Computed values

When substitutional ruthenium on the zirconium site (Ru_Zr) in tetragonal ZrO2 is calculated with DD-RSH-CAM (remark: further charges may be stable), the mean phonon energy ħω for electron capture at q = 0 is 68 meV and the peak photon energy emitted if electron capture by the 0 charge state is radiative is 2.12 eV.
When orthorhombic Na2AlI3 (Immm) is calculated with DD-r2SCANH, the calculated band-gap energy is 2.99 eV.
We ran r2SCAN+rVV10 on a (107) slab of tetragonal BaSr3Bi2O (I4mm) (terminated by Bi over Ba, Sr, O (out of SrO) and Sr) and found that its electron work function is 2.80 eV.
When triclinic Co4Ni7Rh (P-1) is calculated with DFT (r2SCAN), the Rh magnetic moment is 0.78 μ_B.